First-principles data

optB88-vdW predicts that InGaTeS [Ima2, orthorhombic] has a volume of the conventional unit cell of 441.9 Å³, a number of formula units Z of 4 and a volume per atom of 27.62 Å³.
GGA-PBEsol predicts that Sc3P [Pnma] has a volume of the conventional unit cell of 316.9 Å³, a number of atoms in the cell of 16 and a volume per atom of 19.81 Å³.
r²SCAN gives Ti3Al7 [C2/m] a volume of the conventional unit cell (Z = 2) of 313.4 Å³.
r²SCAN+rVV10 predicts that (NH4)3P3O6N3H3·H2O [P21, monoclinic] has a volume of the conventional unit cell of 562.3 Å³ and a number of atoms in the cell of 66.
PET-OMat-S (machine-learned potential) gives Ti2Al [Pnma, orthorhombic] a volume of the conventional unit cell (12 atoms) of 200.6 Å³ and a volume per atom of 16.72 Å³.
r²SCAN gives Pb2Sc12N8S3 [P-6m2, hexagonal] a volume of the conventional unit cell (Z = 1) of 363.5 Å³ and a volume per atom of 14.54 Å³.
r²SCAN+rVV10 gives Sr11Bi10 [I4/mmm, tetragonal] a volume of the conventional unit cell (84 atoms) of 3020 Å³.
r²SCAN gives TlInS2 [I-4m2] a volume of the conventional unit cell (8 atoms) of 210.7 Å³.
GGA-PBEsol predicts that WSO6 [P4mm, tetragonal] has a volume of the conventional unit cell (Z = 1) of 95.73 Å³.
r²SCAN+U predicts that ZnGaVO4 [C2/m, monoclinic] has a volume of the conventional unit cell (Z = 4) of 294.8 Å³.
r²SCAN+rVV10 predicts that BaSc2Te4 [Pnma, orthorhombic] has a volume of the conventional unit cell of 891.8 Å³ and a number of atoms in the cell of 28.
HSE predicts that BaMg2AuZn [I4mm, tetragonal] has a volume of the conventional unit cell (Z = 2) of 261.3 Å³.
r²SCAN gives Ag2CdSiSeTe3 [P1] a volume of the conventional unit cell (Z = 2) of 480.1 Å³.
SevenNet-l3i5 (machine-learned potential) gives SnS2 [P6222] a volume of the conventional unit cell (Z = 3) of 336.3 Å³.
r²SCAN predicts that Nb4VGe [Amm2, orthorhombic] has a volume of the conventional unit cell (Z = 2) of 200.4 Å³ and a volume per atom of 16.70 Å³.
r²SCAN predicts that ZnIrAsO6 [P-31c, trigonal] has a volume of the conventional unit cell of 188.6 Å³ and a number of formula units Z of 2.
r²SCAN predicts that MgInAs [P21/m, monoclinic] has a volume of the conventional unit cell (Z = 2) of 145.0 Å³ and a volume per atom of 24.16 Å³.
WC predicts that wurtzite AlSb [P63mc] has a volume of the conventional unit cell of 118.6 Å³ and a number of formula units Z of 2.
r²SCAN+rVV10 predicts that AuGaTe2 [Pna21, orthorhombic] has a volume of the conventional unit cell (Z = 4) of 472.2 Å³ and a volume per atom of 29.51 Å³.
PBEsol+D3(BJ) gives NaMgAs [P-6m2] a volume of the conventional unit cell of 71.91 Å³ and a number of atoms in the cell of 3.
PBE+U predicts that KMn3TaO9 [Pmn21] has a volume of the conventional unit cell (Z = 2) of 353.9 Å³ and a volume per atom of 12.64 Å³.
r²SCAN+U predicts that CaCrP2O7 [P21/c, monoclinic] has a volume of the conventional unit cell (Z = 4) of 552.2 Å³.
GGA-PBEsol gives RbMg4P2Bi [P4/mmm, tetragonal] a volume of the conventional unit cell of 215.5 Å³, a number of formula units Z of 1 and a volume per atom of 26.94 Å³.
PET-OMat-S (machine-learned potential) predicts that ordered Sn0.5SiGe1.5C [Pmm2, orthorhombic] has a volume of the conventional unit cell (8 atoms) of 131.8 Å³ and a volume per atom of 16.47 Å³.
GGA-PBEsol predicts that NiAs-type PtSb has a volume of the conventional unit cell of 82.24 Å³ and a number of formula units Z of 2.
r²SCAN+U gives NiHfF6 [Fm-3m, cubic] a volume of the conventional unit cell of 509.4 Å³ and a number of formula units Z of 4.
HSE gives ordered In0.5Al0.5Zr3 [P4/mmm, tetragonal] a volume of the conventional unit cell (8 atoms) of 172.1 Å³ and a volume per atom of 21.52 Å³.
r²SCAN gives Bi2SbSe4 [Imma] a volume of the conventional unit cell of 829.4 Å³ and a number of formula units Z of 4.
PET-OMat-S (machine-learned potential) predicts that W2MoO9 [Cmmm, orthorhombic] has a volume of the conventional unit cell (24 atoms) of 340.8 Å³.
r²SCAN gives Nb2MoZn6 [I4/mmm] a volume of the conventional unit cell of 267.1 Å³ and a number of formula units Z of 2.
optB88-vdW gives TiNiGeV [Pmn21, orthorhombic] a volume of the conventional unit cell of 110.8 Å³ and a number of atoms in the cell of 8.
GGA-PBEsol predicts that Cs3P2Br4Cl5 [P1] has a volume of the conventional unit cell of 426.7 Å³ and a number of formula units Z of 1.